Calculated properties

Compound & Symmetry & Functional & Result \\
\hline
triclinic Gd$_{8}$Si$_{4}$O$_{19}$ & P1, No. 1 & r2SCAN & volume of the conventional unit cell 825.2 Å³; number of formula units Z 2 \\
hexagonal NaCrO$_{2}$ & P6$_{3}$/mmc, No. 194 & r2SCAN+U & conventional cell volume (Z = 2) 81.84 Å³ \\
monoclinic SiGe$_{2}$N$_{4}$ & P2$_{1}$/m, No. 11 & LDA & unit cell volume 158.5 Å³; number of formula units Z 2; volume per atom 11.32 Å³ \\
monoclinic V$_{2}$O$_{3}$ & C2/m, No. 12 & PBEsol & conventional cell volume 184.0 Å³; number of atoms in the cell 20; volume per atom 9.199 Å³ \\
tetragonal CsRbCa$_{2}$As$_{2}$ & P4mm, No. 99 & r2SCAN & volume of the conventional unit cell 217.6 Å³; number of atoms in the cell 6; volume per atom 36.27 Å³ \\
monoclinic NaNiMnO$_{4}$ & P2$_{1}$/m, No. 11 & r2SCAN+U & unit cell volume 158.3 Å³; number of atoms in the cell 14 \\
tetragonal Hf$_{2}$NbGe$_{2}$ & P4/mbm, No. 127 & mBEEF & volume of the unit cell 175.2 Å³; number of formula units Z 2 \\
Ti5Ge2Si & I4/mcm & r2SCAN & volume of the conventional unit cell 497.6 Å³; number of formula units Z 4 \\
tetragonal ZrRuPtSi$_{2}$ & I$\bar{4}$m2, No. 119 & revPBE & cell volume (Z = 2) 159.0 Å³ \\
rhombohedral Ga$_{2}$TeSe & R3m, No. 160 & PET-OMat-S+D3(BJ) (machine-learned potential) & unit cell volume (hexagonal axes, 12 atoms) 325.6 Å³; volume per atom 27.13 Å³ \\
PdAg5Sn2 & Pmm2 & PBE & unit-cell volume 150.4 Å³; number of atoms in the cell 8; volume per atom 18.81 Å³ \\
AgSr$_8$N$_4$ & #166 & PBEsol & unit-cell volume (hexagonal axes, 39 atoms) 1095 Å³; volume per atom 28.08 Å³ \\
NaLaTc2O8 & I-4 & r2SCAN & conventional cell volume (24 atoms) 331.0 Å³ \\
tetragonal Y$_{2}$Pd$_{5}$Si$_{2}$ & P4/mmm, No. 123 & vdW-DF-cx & cell volume (Z = 1) 152.0 Å³ \\
tetragonal Al$_{4}$P$_{3}$As & I$\bar{4}$2m, No. 121 & PBEsol & unit cell volume 336.8 Å³; number of formula units Z 2 \\
Mg3Zn2Al & Fd-3m & r2SCAN & unit-cell volume (96 atoms) 1746 Å³ \\
orthorhombic Ga$_{2}$NAs & Pmn2$_{1}$, No. 31 & r2SCAN & unit-cell volume (Z = 2) 130.5 Å³ \\
cubic perovskite SrTiO$_{3}$ & - & rev-vdW-DF2 & volume of the unit cell 59.90 Å³; number of atoms in the cell 5; volume per atom 11.98 Å³ \\
tetragonal CuGeAs$_{2}$ & I$\bar{4}$2d, No. 122 & HSE06 & volume of the unit cell 343.3 Å³; number of formula units Z 4 \\
W2SSe3 & P21/m & rev-vdW-DF2 & unit cell volume 240.1 Å³; number of formula units Z 2 \\
orthorhombic Ti$_{2}$GeO$_{6}$ & Ibam, No. 72 & r2SCAN & cell volume V (36 atoms) 620.3 Å³; volume per atom 17.23 Å³ \\
trigonal SrZn$_{2}$As$_{2}$ & P$\bar{3}$m1, No. 164 & r2SCANh & volume of the unit cell 111.7 Å³; number of formula units Z 1 \\
rhombohedral BaTiO$_{3}$ & R3m, No. 160 & HSE06 & unit-cell volume (hexagonal axes, Z = 3) 194.1 Å³ \\
orthorhombic Cs$_{3}$CoO$_{4}$ & Pnma, No. 62 & r2SCAN+U & unit cell volume 710.7 Å³; number of formula units Z 4 \\
Rh7Ni2 & P-31m & PBEsol & unit cell volume (9 atoms) 116.3 Å³ \\
cubic PtSe$_{2}$ & Pa$\bar{3}$, No. 205 & LDA & unit-cell volume 228.3 Å³; number of formula units Z 4; volume per atom 19.02 Å³ \\
orthorhombic Au$_{4}$NiGa & Cmmm, No. 65 & HSE12 & cell volume 190.2 Å³; number of formula units Z 2 \\
PbMnI4 & P2/m & r2SCAN+rVV10 & unit cell volume (6 atoms) 227.6 Å³ \\
orthorhombic Ca$_{2}$CdP$_{2}$ & Cmc2$_{1}$, No. 36 & r2SCAN & cell volume V 475.0 Å³; number of formula units Z 4 \\
rhombohedral Mg$_{2}$Zn$_{3}$O$_{5}$ & R$\bar{3}$m, No. 166 & PBE & unit cell volume (hexagonal axes) 298.8 Å³; number of atoms in the cell 30 \\
monoclinic Li$_{4}$Ni$_{3}$Mn$_{3}$W$_{2}$O$_{16}$ & Cm, No. 8 & r2SCAN+U & volume of the conventional unit cell (Z = 2) 570.6 Å³ \\
tetragonal Hf$_{5}$ZrN$_{6}$ & P4/mmm, No. 123 & MACE-MPA-0 (machine-learned potential) & volume of the unit cell 141.0 Å³; number of atoms in the cell 12; volume per atom 11.75 Å³ \\